Calculated properties

With PET-OMat-S (machine-learned potential), we obtain for Co3PdNi2 in P2/m a unit cell volume of 70.24 Å³, a number of formula units Z of 1 and a volume per atom of 11.71 Å³. Calculations on Ru3Rh in Pmmn with SevenNet-l3i5 (machine-learned potential) yield a unit cell volume of 111.6 Å³, a number of atoms in the cell of 8 and a volume per atom of 13.95 Å³. Calculations on TaPtGe in P4/nmm with LAK yield a unit cell volume (Z = 2) of 106.4 Å³. With DFT (PBEsol), we obtain for scandium nitride in P$\bar{6}$m2 a unit cell volume of 22.98 Å³, a number of formula units Z of 1 and a volume per atom of 11.49 Å³. Calculations on K$_2$Pb$_2$TeSe$_2$ in C2/c with DFT (PBEsol) yield a unit cell volume (28 atoms) of 1025 Å³ and a volume per atom of 36.62 Å³. With GFN1-xTB (tight binding), we obtain for Nb2WMoSe8 in Pmm2 a unit cell volume of 221.1 Å³ and a number of atoms in the cell of 12. Calculations on MoAl in P4/nmm with DFT (PBEsol) yield a unit cell volume (Z = 2) of 60.20 Å³. Calculations on BPH$_3$F$_5$ in P2$_1$/m with r2SCAN+D4 yield a unit cell volume (20 atoms) of 212.8 Å³ and a volume per atom of 10.64 Å³. Calculations on zinc blende gallium antimonide with optB88-vdW yield a unit cell volume of 238.7 Å³ and a number of formula units Z of 4. With DFT (PBEsol), we obtain for TiCoGe in P$\bar{6}$m2 a unit cell volume (3 atoms) of 39.60 Å³. With DFT-LDA, we obtain for SrPdGe$_3$ in I4mm a unit cell volume (Z = 2) of 198.4 Å³. Calculations on HfTc2Sb in Fm-3m, #225 with DFT (r2SCAN) yield a unit cell volume (16 atoms) of 267.8 Å³. With DFT (PBEsol), we obtain for Sc$_2$RuGeSi in C2/m a unit cell volume (20 atoms) of 342.2 Å³. With DFT (r2SCAN), we obtain for molybdenum monoboride in Pnma a unit cell volume (8 atoms) of 82.72 Å³. With r2SCAN+U, we obtain for AgWO$_4$ in P$\bar{1}$ a unit cell volume (Z = 2) of 153.6 Å³. With SevenNet-l3i5 (machine-learned potential), we obtain for SiSn in P3m1 a unit cell volume (8 atoms) of 225.2 Å³. Calculations on Dy$_3$Al in P6$_3$/mmc with DFT (r2SCAN) yield a unit cell volume (Z = 2) of 210.7 Å³ and a volume per atom of 26.34 Å³. With DFT (PBEsol), we obtain for CsNa$_2$Bi in Fm$\bar{3}$m a unit cell volume (Z = 4) of 536.3 Å³ and a volume per atom of 33.52 Å³. Calculations on GaAsP2Se6 in R3 with r2SCAN+rVV10 yield a unit cell volume (hexagonal axes, 30 atoms) of 762.9 Å³ and a volume per atom of 25.43 Å³. With DFT (r2SCAN), we obtain for Zr$_5$Si$_4$ in Pnma a unit cell volume (36 atoms) of 667.1 Å³. With DFT (PBEsol), we obtain for CdAlAsSe in R3m a unit cell volume (hexagonal axes, Z = 3) of 301.1 Å³. With PET-OMAD-S (machine-learned potential), we obtain for zinc-blende ZnSe in F-43m a unit cell volume of 179.0 Å³ and a number of formula units Z of 4. Calculations on Pd3PtAl3Ge in R3 with MACE-MPA-0 (machine-learned potential) yield a unit cell volume (hexagonal axes) of 354.9 Å³ and a number of formula units Z of 3. Calculations on In$_2$GaSb$_3$ in Pm with DFT (PBEsol) yield a unit cell volume of 390.9 Å³, a number of formula units Z of 2 and a volume per atom of 32.57 Å³.